Ge(SO3)2 (#14) | r2SCAN with spin–orbit coupling | valence spin splitting: 0.00 meV | valence spin splitting coefficient α: 0.00 eV Å | conduction spin splitting: 0.00 meV | conduction spin splitting coefficient α: 0.00 eV Å
thallium copper thorium selenide Tl2Cu2ThSe4 (#12) | r2SCAN with spin–orbit coupling | valence spin splitting: 0.00 meV | valence spin splitting coefficient α: 0.00 eV Å | conduction spin splitting: 0.00 meV | conduction spin splitting coefficient α: 0.00 eV Å
Bi(TeO3)F (P21/m) | r2SCAN with spin–orbit coupling | valence spin splitting: 0.00 meV | valence spin splitting coefficient α: 0.00 eV Å | conduction spin splitting: 0.00 meV | conduction spin splitting coefficient α: 0.00 eV Å
Ba3Si2B6O16 (#2) | r2SCAN with spin–orbit coupling | valence spin splitting: 0.00 meV | valence spin splitting coefficient α: 0.00 eV Å | conduction spin splitting: 0.00 meV | conduction spin splitting coefficient α: 0.00 eV Å